First-principles data

[GGA-PBEsol] N2ScZr (space group #166): bulk modulus B0 = 239 GPa